When the Bi₂O₂Se (103)/NaInSe₂ (101̄4) interface is calculated with r2SCAN+rVV10 with HSE06 band edges, the valence-band edge of the film above that of the substrate is 0.13 eV.
We ran r2SCAN+rVV10 with HSE06 band edges on the IrP₃ (110)/Si (110) interface, lattice match 2 and found that its valence-band edge of the film above that of the substrate is 0.908 eV and its conduction-band edge of the film above that of the substrate is 0.488 eV.
When F-43m BAs(110) on Pm-3m BaSnO3(110) is calculated with r2SCAN+rVV10 with HSE06 band edges, the valence-band edge of the film above that of the substrate is 2.73 eV and the conduction-band edge of the film above that of the substrate is 1.90 eV.
When Fm-3m CaS(100) on P4/nmm LaCuOS(001) is calculated with r2SCAN+rVV10 with HSE06 band edges, the valence-band edge of the film above that of the substrate is -1.07 eV and the conduction-band edge of the film above that of the substrate is -0.528 eV.